compound  space group  system  theory  remark  result
SrAl₂O₄ (strontium monoaluminate)  P2₁, no. 4  -  DD-r2SCANH with spin-orbit coupling  -  energy by which the lowest direct gap exceeds the band gap with the DD-r2SCANH functional 0.09 eV
Co(C₄H₆N₈)(N₃)₂  P1̄, no. 2  -  r2SCAN+rVV10  -  elastic tensor component C45 2.1 GPa; elastic tensor component C46 3.4 GPa; elastic tensor component C56 1.1 GPa
Bi₃In₅S₁₂  C2/m, no. 12  point defect Pr_Bi, 4i position, fractional coordinates 0.32, 0, 0.77  HSE06  4f levels left out  (2+/0) defect level above the top of the valence band 0.71 eV; (2+/0) defect level below the bottom of the conduction band 1.38 eV
Hf₂Pd₃Cu  P4mm, no. 99  -  r2SCAN  -  resistivity–mean free path product along the worst axis 28.3 ×10⁻¹⁶ Ω m²
KReBr₆  C2/c, no. 15  -  r2SCAN+rVV10  -  free-carrier plasma frequency 0.78 eV; Fermi-surface rms average of v_F 1.40 ×10⁵ m/s; ρλ 123 ×10⁻¹⁶ Ω m²; plasma frequency along the direction where it is lowest 0.36 eV; largest principal value of ω_p 0.99 eV; resistivity scaling figure of merit ρλ for the best axis 83.9 ×10⁻¹⁶ Ω m²
Sr₃Mg₂Sn₄  C2/m, no. 12  -  r2SCAN  -  bulk modulus 38 GPa
Sn₂GeSi  I4̄2d, no. 122  -  r2SCAN  -  ε_∞ 17.8; ionic contribution to the dielectric constant 0.36; index of refraction (n) 4.22; linear birefringence 0.001; reflectance in the transparent region below the gap 0.380; α_el 22.7 Å³ per formula unit
TiBr₂F  Immm, no. 71  -  r2SCAN+U+rVV10  -  elastic tensor component C44 10.0 GPa; elastic tensor component C55 13.4 GPa; elastic tensor component C66 18.8 GPa